Crystal, Symmetry, Theory, Voigt–Reuss–Hill shear modulus [GPa], Young's modulus (Voigt–Reuss–Hill average) [GPa], Elastic stiffness coefficient c11 [GPa], Elastic stiffness coefficient c12 [GPa], Elastic stiffness coefficient c13 [GPa], Elastic stiffness coefficient c33 [GPa]
BaAgSb, P63/mmc, PET-OMAD-S (machine-learned potential), 26.47, 65.29, 96.48, 29.93, 22.73, 47.60